r²SCAN run on LaRu2Ge2 [No. 139] finished: shear modulus = 66 GPa, tensile modulus = 168 GPa
r²SCAN run on Ni21In2P6 [No. 225] finished: shear modulus = 60.6 GPa, tensile modulus = 165 GPa, Poisson ratio (ν) = 0.36, density = 8.23 g/cc, bulk modulus = 203 GPa, universal anisotropy index A^U = 0.01
PBEsol run on TlGaCl6 [No. 148] finished: Debye temperature from elastic wave velocities = 226.4 K
r²SCAN run on Ag2HgGeS4 [I-42m], neutral Hg vacancy, Hg-rich finished: energy of formation with atoms fixed at their unrelaxed positions = 2.22 eV
r²SCAN run on Sc2MgGa2 [No. 127], (1 1 0)-oriented surface, top layer half a layer of Mg, then Sc finished: surface energy σ = 1.5 J/m²
r²SCAN run on Y3AlS6 [Cmc21], (131) surface finished: surface energy σ = 0.7 J/m²
r²SCAN run on HfTiCSb [No. 186] (remark: metallic, and in good metals electrons carry most of the heat) finished: κ_e (Wiedemann–Franz, 300 K) = 26 W/(m K), bulk-to-shear modulus ratio = 2.70, longitudinal wave velocity = 4.90 km/s, v_t = 2.44 km/s, average speed of sound = 2.74 km/s, T_D = 323 K, κ_L,min = 0.85 W/(m K)
r²SCAN run on Ti2VC3 [P-3m1] finished: formation energy per atom = -0.9 eV per atom
r2SCAN+rVV10 run on CaO2(001) on top of MgF2(100) finished: work of separation = 0.25 J/m², minimum distance across the interface d_min = 2.52 angstrom, interface dipole potential step ΔV = -0.08 eV
r²SCAN run on Ba3In2O6 [I4/mmm] finished: self-trapped hole (STH) level above E_v = 0.84 eV, self-trapping energy of the hole polaron = 0.18 eV
r²SCAN run on BaMgAgZn2 [No. 44] finished: volume-specific absorption cross-section σ_abs/V of a small sphere in H₂O (400–700 nm) = 24 μm²/μm³, volume-specific absorption cross-section σ_abs/V of a small sphere in H₂O (700–1350 nm) = 3.4 μm²/μm³
r²SCAN run on ZrW2 [No. 227], (1 1 0)-oriented surface, top layer ZrW, then W and, on the other side, top layer W, then ZrW finished: avg. surface energy γ_s = 3.19 J/m², half the trace of the mean surface stress tensor (tensile positive) = 2.6 N/m